First-principles data

LDA predicts that LaYCN2O2 in P3m1 (at 20 GPa) has a volume of 12.9 Å³ per atom.
r2SCAN+rVV10 with HSE06 band edges gives an As atom occupying a W lattice site in 2H-WS2 a unpaired electrons (charge 0) of 1 and a unpaired electrons (charge -1) of 0.00.
r2SCAN+U gives Ag2NiPdO4 in P2/m a vibrational free energy (50 K) of 61 meV/atom, a vibrational free energy (100 K) of 58 meV/atom, a vibrational free energy (200 K) of 47 meV/atom, a vibrational free energy (298 K) of 28 meV/atom, a vibrational free energy (600 K) of -68 meV/atom and a vibrational free energy (1000 K) of -250 meV/atom.
PBE0 predicts that a Mg atom occupying an In lattice site paired with a Zn atom occupying an In lattice site in cubic In2O3 (remark: the host may rearrange around Mg_In–Zn_In(+1)) has a transition level above valence band (+1/0) of 0.98 eV.
r2SCAN predicts that TaVMn2Ir2Al2 in P-4m2 has a nearest neighbours (Mn–Al) of 2.56 Å, a nearest neighbours (V–Mn) of 2.56 Å, a nearest neighbours (Ir–Al) of 2.57 Å, a nearest neighbours (V–Ir) of 2.57 Å and a nearest neighbours (Ta–Ir) of 2.61 Å.
r2SCAN+rVV10 shifted to the HSE06 gap predicts that C7H5BrO3 in P-1 has a refractive index at 589 nm (at 19° from b) of 1.52, a refractive index at 589 nm (at 29° from a) of 1.96 and a refractive index at 589 nm (at 46° from c) of 2.09.
GW (G0W0 from r2SCAN) gives MgLu2S4 thiospinel a calculated least direct gap of 3.69 eV, a quasiparticle weight at valence top of 0.78, a quasiparticle weight at conduction bottom of 0.81, a calculated band gap with spin-orbit coupling of 3.65 eV and a calculated least direct gap with spin-orbit coupling of 3.65 eV.
r2SCAN gives monoclinic AlZnAu4 in C2/c a states at Fermi level with spin-orbit coupling of 0.26 per eV per atom.
r2SCAN predicts that tetragonal CaCs2F4 in I4/mmm has a bulk modulus of 38 GPa.
r2SCAN with spin–orbit coupling predicts that holes in NaCaAlF6 in P321 (remark: The holes are so heavy that they may hop rather than move in bands, which the calculation assumes) has a Seebeck coefficient at 600 K (doping 1e+18 per cm³) of 897 μV/K, a Seebeck coefficient at 600 K (doping 1e+19 per cm³) of 699 μV/K, a Seebeck coefficient at 600 K (doping 1e+20 per cm³) of 501 μV/K and a Seebeck coefficient at 600 K (doping 1e+21 per cm³) of 303 μV/K.
r2SCAN predicts that orthorhombic RhSr2O5 in Pnma has an electron effective mass of 5.80 electron masses.
r2SCAN predicts that Ti6Sn2N in Fm-3m has a wavelength (dip in reflectance) of 400 nm and a reflectance (dip in reflectance) of 38 %.
r2SCAN+rVV10 predicts that orthorhombic V2O5 in Pnma has a density of 3.49 g/cm³ and a cohesive energy of 5.91 eV/atom. Experimentally, V2O5 (Pmmn) has a cohesive energy of 5.6292 eV per atom (0 K). Experimentally, V2O5 (orthorhombic, Pmmn) has a density of 3.35 g/cm³ (theoretical density).
MACE-MPA-0 (machine-learned potential) gives tetragonal RuCoCe2Si2 in P-4m2 a formation energy of -0.69 eV per atom.
r2SCAN+rVV10 predicts that monoclinic Y6AsTe3S2 in C2/m has an elastic constant (C46) of 24.7 GPa.
r2SCAN predicts that orthorhombic Al3Y2Si in Pmm2 has a wavelength (dip in reflectance) of 420 nm and a reflectance (dip in reflectance) of 48 %.
r2SCAN+rVV10 predicts that cubic BaS in Pm-3m has a nearest neighbours (Ba–S) of 3.30 Å.
HSE06+D3 predicts that monoclinic Cu2RuTi8Te in C2/m has a magnetic moment of 0.00 μB per atom.
r2SCAN+rVV10 with HSE06 band edges predicts that Fd-3m ZrMo2(111) on R-3m Bi2Se3(0001) (remark: this method failed a lab check: a barrier's change between two metals on one substrate) has a hole barrier of 0.90 eV.
EAM (force field) gives Ta5Pt in P2/m a volume of 17.9 Å³ per atom.
r2SCAN gives L21 CrRu2Si a Curie Weiss temperature of -437 K.
HSE06 predicts that orthorhombic La3SbAs2 in Immm has a formation energy of -1.70 eV per atom.
HSE06 predicts that the (211) surface of Cu5Sc5O13 in P1 (ending in O over 2 O, from the bulk band edges) has a surface ionization energy of 5.85 eV.
r2SCAN gives amorphous Co38B35Fe27 (remark: a learned potential made the glass) a density of 7.527 g/cm³, a mean coordination of 11.8, a mean bond length of 2.345 Å and a formation energy of -0.0461 eV/atom.
rev-vdW-DF2 predicts that triclinic Sn15HfH64 in P1 has a density of 2.69 g/cm³ and an energy above competing phases of 289 meV/atom.
r2SCAN predicts that orthorhombic SrGeOS2 in P212121 (at 600 K) has a lattice thermal conductivity (a) of 1.1 W/(m K), a lattice thermal conductivity (b) of 0.72 W/(m K) and a lattice thermal conductivity (c) of 0.66 W/(m K).
r2SCAN+rVV10 gives P-31m Ta2N(10-10) on Pnma GdScO3(110) (remark: this method failed a lab check: work of separation) a work of separation of 2.64 J/m².
r2SCAN predicts that HP-clinoenstatite MgSiO3 has a hydrostatic bulk modulus of 112 GPa. In the lab, MgSiO3 (C2/c) shows a bulk modulus of 104 GPa (clinoenstatite HP-C2/c, high-pressure phase).
r2SCAN gives tetragonal SnRh3 in I4/mmm (-2% biaxial strain in the (100) plane) a density of states within about 0.2 eV of the Fermi level of 1.282 states/eV per atom, a mean Fermi velocity of 2.112 10⁵ m/s, an energy relative to the unstrained cell of 12.30 meV/atom and a mean in-plane stress, positive in tension of -6.747 GPa.
PBEsol gives Ir2Si3Ge in Pm a calculated band gap of 0.00 eV.
r2SCAN gives a tetragonal ZrS(001) slab in I41md (top layer S, then Zr, from the bulk band edges) a surface electron affinity of 4.24 eV.
r2SCAN gives a tetragonal Ta5Ba3O15(001) slab in P4/mbm a surface energy of 1.19 J/m².